DFT results

TlAsS2O8 (R-3, #148); r2SCAN; r2SCAN gap without the coupling: 4.39 eV
RbSrGaF6 (P312, #149); r2SCAN; r2SCAN gap without the coupling: 6.75 eV
BaZn2(BO3)2 (P-1, #2); r2SCAN; r2SCAN gap without the coupling: 3.73 eV
Hf2ON2 (P1, #1); r2SCAN; r2SCAN gap without the coupling: 2.41 eV
α-P4S4; r2SCAN; r2SCAN gap without the coupling: 2.19 eV
TiCoRuAl (F-43m, #216); r2SCAN; r2SCAN gap without the coupling: 0.15 eV
Rb4Ga2S5 (P-1); r2SCAN; r2SCAN gap without the coupling: 3.22 eV
In2MoO6 (P4_2/mnm, #136); r2SCAN; r2SCAN gap without the coupling: 1.34 eV